First-principles data

compound  space group  system  functional  remark  result
BaPtBi2  Cmmm  -  r2SCAN+rVV10  -  unscreened intraband plasma energy 2.73 eV; unscreened plasma energy (minimum over polarisation directions) 2.35 eV; lowest plasmon energy 10.38 eV; percentage of solar radiation absorbed by an opaque slab 49 %; luminous transmittance of a 10 nm thick film 30 %; hyperbolic spectral bandwidth Δ(ħω) 0.00 eV
Y3WB7  Cmcm  -  r2SCAN  -  calculated band gap in the presence of spin-orbit coupling 0.00 eV
AgZnPdF6  C2/c  -  r2SCAN  -  splitting between the top valence band and the next same-spin band 0.05 eV
Ti6Nb2Al  C2/m  -  r2SCAN  -  plasma energy ħω_p 2.50 eV; root-mean-square Fermi velocity 2.11 ×10⁵ m/s; ρ_0 × λ 18.4 ×10⁻¹⁶ Ω m²; minimum plasma frequency 2.24 eV; maximum plasma energy ħω_p 2.82 eV; product of bulk resistivity and mean free path (ρ_0λ) along the optimal axis 15.6 ×10⁻¹⁶ Ω m²
KCa4Co8GaGe7  I4mm  -  r2SCAN+rVV10  -  V/N 18 A^3/atom
InNb6Te3Se5  P-6  -  r2SCAN  -  bulk modulus 80 GPa
WMo2Se2S4  P3m1  -  r2SCAN+rVV10  -  hole effective mass in the ab plane 0.86 m₀; m_h* along c 1.4 m₀
ScGa  Cmmm  -  r2SCAN  -  interband ε_2 at 0.5 eV 59; interband ε_2 at 0.75 eV 34; interband ε_2 at 1 eV 26; interband ε_2 at 1.25 eV 20; interband ε_2 at 1.5 eV 17; interband ε_2 at 2 eV 19
double perovskite Ba2InTaO6  -  -  r2SCAN  -  ε_∞ (r2SCAN) 4.34
amorphous Al2SiO5  -  interstitial Ag  HSE06  this method failed its lab check; a learned potential made the glass; HSE06 spreads holes too much in silica  site-to-site standard deviation of the ε(+1/0) transition level relative to the valence band maximum 0.12 eV; site-to-site standard deviation of the ε(0/-1) transition level relative to the valence band maximum 0.35 eV; site-to-site standard deviation of the ε(+1/-1) transition level relative to the valence band maximum 0.13 eV
LaPd2  Cmcm  -  r2SCAN  -  V/N 21 A^3/atom
amorphous Ge45Ga17Se26Te12  -  -  r2SCAN+rVV10  a learned potential made the glass; this method failed its lab check; its conductivities tend to be low  thermal conductivity at 300 K from Allen-Feldman theory 0.232 W m-1 K-1; thermal diffusivity at 300 K 0.154 mm²/s
Fe–Co–B amorphous alloy (51 at.% Fe, 23 at.% Co and 26 at.% B)  -  -  r2SCAN  a learned potential made the glass  mass per unit volume 7.51 g cm⁻³
La2WMoC3  Cm  (010) surface, 6.8 Å film  r2SCAN  -  mean density of states in a window of roughly ±0.2 eV centred on E_F 0.596 states/eV per atom
R-3m NaYS2 (0001)/P-3m1 BaMg2As2 (0001) interface  -  -  r2SCAN+rVV10  -  work of separation 0.485 J/m²; shortest distance across the interface 2.75 Å; interface dipole Δ -1.87 eV
SrLa2Ta2N6  I4/mmm  (101) facet, TaN-terminated, with N beneath  r2SCAN  -  surface formation energy 1.2 J/m²
PdAu2Sb6  P-31m  -  r2SCAN+rVV10  -  average Bader volume of Pd 22.2 Å^3; average Bader volume of Au 23.6 Å^3; average Bader volume of Sb 26.6 Å^3
Chevrel phase InMo6S8  -  (10-11) facet, terminated by a half-occupied layer of In, with S beneath  r2SCAN  -  surface formation energy 0.4 J/m²
BaAu6Ge2  P4/mmm  -  r2SCAN  -  formation energy per atom -0.3 eV atom⁻¹
PdNb2S2Se4  C2/m  V_{Se}× defect (next to 2 Nb and 1 Pd), 27 atoms per supercell, pure elements as reference  HSE06  doubtful: it includes the strain energy of another functional's geometry  ΔE_f 2.5 eV
BaNi2V2O8  R-3  -  PBEsol+U  -  total (electronic + ionic) dielectric constant 12
Cu3Te2  P-3m1  -  LDA  -  formation energy per atom 0.2 eV atom⁻¹
CuMgCoO4  Imma  -  r2SCAN+U  -  conduction-band effective mass 1.70 m₀
MgRhSi3  Imm2  -  r2SCAN  -  (ρλ)_max (worst transport axis) 24.9 ×10⁻¹⁶ Ω m²
FeRuP4  P2/m  electron carriers  HSE06 + SOC  -  max. power factor/τ (T = 300 K) 8.5 ×10¹⁰ W/(m K² s); max. power factor/τ (T = 600 K) 24 ×10¹⁰ W/(m K² s); max. power factor/τ (T = 900 K) 48 ×10¹⁰ W/(m K² s)
Ba2Sr6Ca  C2/m  (001) facet, 11.9 Å thick layer  r2SCAN  -  surface formation energy 0.4 J/m²
Mg3Rh2Cu  P4/mmm  -  r2SCAN  -  unscreened intraband plasma energy 5.36 eV; unscreened plasma energy (minimum over polarisation directions) 5.20 eV; lowest plasmon energy 14.89 eV; LSPR quality factor −ε′/ε″ (λ = 633 nm) 0.65; percentage of solar radiation absorbed by an opaque slab 32 %; luminous transmittance of a 10 nm thick film 29 %
Ba3SnP3  P2_1/c  N_{P} defect, on the 4e position, fractional coordinates 0.34, 0.03, 0.08  r2SCAN+rVV10 with HSE06 band edges  further charges may be stable  (0/2-) level relative to the valence band maximum 0.96 eV; (0/2-) level's depth below the conduction band minimum 0.41 eV
LiNb3O8  Cm  -  r2SCAN  -  mass-specific isochoric heat capacity at 298 K 0.545 J/(g K)
TaWNi  Ima2  -  PBEsol  -  mean density of states in a window of roughly ±0.4 eV centred on E_F 0.838 states/eV per atom; Voigt–Reuss–Hill shear modulus 135.2 GPa; E_VRH 347.9 GPa; highest phonon frequency at q = 0 for the cell used in the calculation 359.4 1/cm; enthalpy of mixing ΔH_mix from the I4/mcm end members W2Ni and Ta2Ni -17.23 meV/atom; VRH Poisson's ratio 0.287
Na3La2PuTe6  C2/m  -  r2SCAN+rVV10  -  5d orbital population per La atom (occupied states) 1.8; 4f orbital population per La atom (occupied states) 0.2; lanthanum 4f band centre (filled states only, valence band top at zero) -1.08 eV; 6d orbital population per Pu atom (occupied states) 2.1; 5f orbital population per Pu atom (occupied states) 5.3; plutonium 5f band centre (filled states only, valence band top at zero) -0.57 eV
LaCu5Ag  Pnma  -  r2SCAN  -  plasma energy ħω_p 3.35 eV; root-mean-square Fermi velocity 3.83 ×10⁵ m/s; ρ_0 × λ 18.5 ×10⁻¹⁶ Ω m²; minimum plasma frequency 3.00 eV; maximum plasma energy ħω_p 3.79 eV; product of bulk resistivity and mean free path (ρ_0λ) along the optimal axis 15.0 ×10⁻¹⁶ Ω m²